First-principles data

D022 TaNi3 [I4/mmm] by the Boltzmann equation for a metal (r2SCAN, scaled by Ziman's formula, with PBEsol's spin-orbit correction) => phonon-limited resistivity at 77 K from the Ziman formula (r2SCAN, including any spin-orbit correction) 1.26 micro-ohm cm